Calculated properties

Task: estimate the PBEsol+DMFT result for RuAl₅ [P4/mmm].
Answer: Sommerfeld coefficient γ 4.122 mJ/(mol K²)

Q: What does PBEsol+DMFT give for a (100)-oriented ZrPd₃ surface [I4/mmm] (5.9-Å-thick slab)?
A: The Sommerfeld coefficient γ is 5.456 mJ/(mol K²).